DFT results

BaInAs(2 1 0) surface (space group Pnma, No. 62); r2SCAN+rVV10; specific surface energy 0.64 J/m^2
La₃YSc₄O₁₂(0 0 1) surface (space group Pm, No. 6); r2SCAN; specific surface energy 1.28 J/m^2
gadolinium monosilicide(0 0 1) surface (space group Pnma, No. 62), GdSi termination above GdSi; r2SCAN; specific surface energy 1.29 J/m^2
Ba₂BiInO₆(1 1 0) surface (space group Fm3̄m, No. 225), half a layer of O termination above Ba₂BiInO₂; r2SCAN; specific surface energy 1.20 J/m^2
ordered AlP₀.₇₅As₀.₂₅(112̄0) surface (space group P3m1, No. 156), thickness t = 3.9 Å; LDA (remark: doubtful: it includes the strain energy of another functional's geometry); specific surface energy 0.82 J/m^2
NaBaHfSbO₆(1 1 0) surface (space group F4̄3m, No. 216); r2SCAN; specific surface energy 1.48 J/m^2
Sc₂Se₂S(1 3 1) surface (space group C2/m, No. 12); r2SCAN+rVV10; specific surface energy 0.64 J/m^2
rock-salt rubidium bromide(2 1 0) surface (space group Fm3̄m, No. 225); r2SCAN; specific surface energy 0.19 J/m^2
Ga(NO2)(NO3)4 (space group I-4), (101) surface; r2SCAN+rVV10 (remark: perhaps lowered by a distortion); specific surface energy 0.22 J/m^2
LaLuSe3 (space group Cmcm), (011) surface; r2SCAN+rVV10; specific surface energy 0.72 J/m^2
Ho₅Tl₄(213̄2) surface (space group P6₃/mcm, No. 193); r2SCAN; specific surface energy 1.07 J/m^2
Ni3Cu (space group Pm-3m), (100) surface; r2SCAN; specific surface energy 2.32 J/m^2
Ba₂SrO₃(1 0 3) surface (space group Immm, No. 71); r2SCAN+rVV10; specific surface energy 0.58 J/m^2
Li₂Cu₃(1 0 0) surface (space group P1̄, No. 2); r2SCAN; specific surface energy 0.88 J/m^2
Cs (space group Im-3m), (411) surface; r2SCAN+rVV10; specific surface energy 0.11 J/m^2
downeyite (selenium(IV) oxide), (1 1 0) facet, half a layer of O termination above Se; r2SCAN+rVV10; specific surface energy 0.50 J/m^2
BaSr2MgSi2O8 (space group P-3m1), (11-20) surface; r2SCAN; specific surface energy 1.07 J/m^2
TaW₄GeB₂(1 1 1) surface (space group I4/mcm, No. 140); r2SCAN; specific surface energy 2.76 J/m^2
Ti(NH₃)₂(CH₄)F₄·H₂O(1 0 1) surface (space group P1, No. 1); r2SCAN+rVV10; specific surface energy 0.18 J/m^2
Ag2HgSiTe3S (space group Cm), (010) surface; r2SCAN+rVV10; specific surface energy 0.44 J/m^2
LaAgO₂(112̄0) surface (space group P6₃/mmc, No. 194), LaAgO₂ termination above LaAgO₂; r2SCAN; specific surface energy 0.78 J/m^2
B19 TiPd(1 0 0) surface (space group Pmma, No. 51), thickness t = 13.6 Å; HSE12s (remark: doubtful: it includes the strain energy of another functional's geometry); specific surface energy 1.84 J/m^2
V₈Cr(1 0 0) surface (space group I4/mmm, No. 139), thickness t = 17.7 Å; PBEsol; specific surface energy 2.73 J/m^2
Ta2Ru (space group I4/mmm), (105) surface; PBEsol; specific surface energy 2.81 J/m^2